Calculated properties

Cs3CaInSn3 (space group Pnma) by r2SCAN meta-GGA => volume of the unit cell 1591 Å³, number of formula units Z 4